Simulation summary

r2SCAN gives the (001) surface of Sr3Ga2O6 (I4/mmm) a surface semilocal ionization energy of 4.26 eV and a surface semilocal EA of 2.48 eV. r²SCAN+rVV10 with HSE06 band edges predicts that I-42d CuPN2(110) on P-3m1 ZrSe2(0001) has a valence-band offset (film minus the substrate) of -0.442 eV and a conduction-band offset (film minus the substrate) of 2.00 eV.